compound, theory, remark, result
Au2Al co-doped with Ni (2 of 16 Au sites) and Zn (2 of 8 Al sites), r2SCAN, -, volumetric change from elements to compound -3.58 %; enthalpy of formation -0.296 eV/atom; energy relative to the lowest-energy decomposition products 0.025 eV/atom
Cu6Sn5 alloyed with Sb at 1 of 10 Sn positions, r2SCAN, -, volumetric change from elements to compound -6.37 %; enthalpy of formation -0.0290 eV/atom; energy relative to the lowest-energy decomposition products 0.0134 eV/atom
Ni13In9 co-doped with Cu (4 of 13 Ni sites) and Sb (4 of 9 In sites), r2SCAN, -, volumetric change from elements to compound -16.73 %; enthalpy of formation -0.0889 eV/atom; energy relative to the lowest-energy decomposition products 0.1049 eV/atom
AgZn with In on 5 of 10 Zn sites, r2SCAN, it fails the test of stability, volumetric change from elements to compound -3.74 %; enthalpy of formation -0.0107 eV/atom; energy relative to the lowest-energy decomposition products 0.034 eV/atom
CuSn co-doped with Pt (2 of 10 Cu sites) and Zn (2 of 10 Sn sites), r2SCAN, it fails the test of stability, volumetric change from elements to compound -1.71 %; enthalpy of formation -0.138 eV/atom; energy relative to the lowest-energy decomposition products 0.061 eV/atom
Pd13Ga5 with Pt on 3 of 26 Pd sites, r2SCAN, -, volumetric change from elements to compound -9.05 %; enthalpy of formation -0.5665 eV/atom; energy relative to the lowest-energy decomposition products -0.0042 eV/atom
Pd5In3 co-doped with Co (4 of 20 Pd sites) and Al (6 of 12 In sites), r2SCAN, it fails the test of stability, volumetric change from elements to compound -9.30 %; enthalpy of formation -0.565 eV/atom; energy relative to the lowest-energy decomposition products 0.082 eV/atom
Au5Sn alloyed with Cu at 6 of 20 Au positions, r2SCAN, -, volumetric change from elements to compound -4.25 %; enthalpy of formation -0.0258 eV/atom; energy relative to the lowest-energy decomposition products 0.0660 eV/atom
NiIn with Zn on 1 of 12 Ni sites, r2SCAN, -, volumetric change from elements to compound -7.00 %; enthalpy of formation -0.2120 eV/atom; energy relative to the lowest-energy decomposition products 0.0133 eV/atom
Au2Pb alloyed with Ag at 8 of 16 Au positions, r2SCAN, -, volumetric change from elements to compound -2.10 %; enthalpy of formation -0.0360 eV/atom; energy relative to the lowest-energy decomposition products 0.0119 eV/atom
Au5Sn with Pd on 4 of 20 Au sites, r2SCAN, -, volumetric change from elements to compound -4.76 %; enthalpy of formation -0.139 eV/atom; energy relative to the lowest-energy decomposition products 0.053 eV/atom
Pd2Al with Cu on 2 of 16 Pd sites, r2SCAN, -, volumetric change from elements to compound -5.67 %; enthalpy of formation -0.7799 eV/atom; energy relative to the lowest-energy decomposition products 0.0042 eV/atom
PtAl alloyed with Zn at 5 of 12 Al positions, r2SCAN, -, volumetric change from elements to compound -4.83 %; enthalpy of formation -0.8652 eV/atom; energy relative to the lowest-energy decomposition products 0.0460 eV/atom
Pd20Sb7 alloyed with Al at 3 of 7 Sb positions, r2SCAN, -, volumetric change from elements to compound -10.2 %; enthalpy of formation -0.533 eV/atom; energy relative to the lowest-energy decomposition products 0.013 eV/atom
Ni2Al3 alloyed with Co at 3 of 8 Ni positions, r2SCAN, -, volumetric change from elements to compound -2.32 %; enthalpy of formation -0.542 eV/atom; energy relative to the lowest-energy decomposition products 0.039 eV/atom
PdAl2 alloyed with Ag at 3 of 7 Pd positions, r2SCAN, -, volumetric change from elements to compound 11.2 %; enthalpy of formation -0.374 eV/atom; energy relative to the lowest-energy decomposition products 0.020 eV/atom
AgAl co-doped with Zn (1 of 10 Ag sites) and Ga (3 of 10 Al sites), r2SCAN, -, volumetric change from elements to compound -2.57 %; enthalpy of formation -0.00218 eV/atom; energy relative to the lowest-energy decomposition products 0.019 eV/atom
Au10In3 co-doped with Fe (2 of 20 Au sites) and Pb (2 of 6 In sites), r2SCAN, it fails the test of stability, volumetric change from elements to compound -2.55 %; enthalpy of formation -0.0316 eV/atom; energy relative to the lowest-energy decomposition products 0.070 eV/atom
CoSn3 co-doped with Fe (3 of 8 Co sites) and Al (7 of 24 Sn sites), r2SCAN, it fails the test of stability, volumetric change from elements to compound -4.23 %; enthalpy of formation -0.0410 eV/atom; energy relative to the lowest-energy decomposition products 0.16 eV/atom
AuSn2 alloyed with In at 5 of 16 Sn positions, r2SCAN, -, volumetric change from elements to compound 3.97 %; enthalpy of formation -0.181 eV/atom; energy relative to the lowest-energy decomposition products 0.034 eV/atom
Cu6Sn5 with Al on 3 of 10 Sn sites, r2SCAN, -, volumetric change from elements to compound -3.68 %; enthalpy of formation -0.0677 eV/atom; energy relative to the lowest-energy decomposition products 0.0589 eV/atom
Ni2Al3 with Pd on 4 of 8 Ni sites and Sb on 1 of 12 Al sites, r2SCAN, it fails the test of stability, volumetric change from elements to compound -2.15 %; enthalpy of formation -0.658 eV/atom; energy relative to the lowest-energy decomposition products 0.063 eV/atom
CuSn co-doped with Zn (3 of 10 Cu sites) and Bi (2 of 10 Sn sites), r2SCAN, it fails the test of stability, volumetric change from elements to compound -3.63 %; enthalpy of formation 0.00894 eV/atom; energy relative to the lowest-energy decomposition products 0.066 eV/atom
Ni3In co-doped with Zn (2 of 18 Ni sites) and Sn (1 of 6 In sites), r2SCAN, -, volumetric change from elements to compound -13.41 %; enthalpy of formation -0.1056 eV/atom; energy relative to the lowest-energy decomposition products 0.0571 eV/atom
PtGa alloyed with Al at 5 of 12 Ga positions, r2SCAN, -, volumetric change from elements to compound -11.1 %; enthalpy of formation -0.857 eV/atom; energy relative to the lowest-energy decomposition products -0.000088 eV/atom
crystalline Ag3In, r2SCAN, -, volumetric change from elements to compound -6.12 %; enthalpy of formation -15.88 kJ/mol; energy relative to the lowest-energy decomposition products 1.72 kJ/mol
Au3In2 alloyed with Pd at 5 of 12 Au positions, r2SCAN, -, volumetric change from elements to compound -1.56 %; enthalpy of formation -0.359 eV/atom; energy relative to the lowest-energy decomposition products 0.012 eV/atom
Au10In3 co-doped with Ag (4 of 20 Au sites) and Pb (2 of 6 In sites), r2SCAN, -, volumetric change from elements to compound -4.76 %; enthalpy of formation -0.0967 eV/atom; energy relative to the lowest-energy decomposition products 0.0052 eV/atom
AgIn alloyed with Pt at 2 of 10 Ag positions, r2SCAN, it fails the test of stability, volumetric change from elements to compound -4.16 %; enthalpy of formation -0.112 eV/atom; energy relative to the lowest-energy decomposition products 0.10 eV/atom
PdPb2, r2SCAN, -, volumetric change from elements to compound -8.22 %; enthalpy of formation -64.32 kJ/mol; energy relative to the lowest-energy decomposition products -17.79 kJ/mol; Young's modulus of elasticity 54.200 GPa; B 74.1 GPa; G 19.7 GPa
NiAl3 co-doped with Co (2 of 8 Ni sites) and In (10 of 24 Al sites), r2SCAN, it fails the test of stability, volumetric change from elements to compound -7.72 %; enthalpy of formation -0.219 eV/atom; energy relative to the lowest-energy decomposition products 0.18 eV/atom
CuSn alloyed with In at 1 of 10 Sn positions, r2SCAN, -, volumetric change from elements to compound -4.69 %; enthalpy of formation -0.0516 eV/atom; energy relative to the lowest-energy decomposition products -0.0023 eV/atom